Simulation summary

When RbTlTe (space group Pnma) is calculated with r2SCAN+rVV10, the E<sub>hull</sub> is 0.0 meV/atom, the atomisation energy per atom is 2.69 eV per atom, the D<sub>calc</sub> is 5.90 g/cm3 and the ΔH<sub>f</sub> (incl. SOC) is -0.771 eV per atom.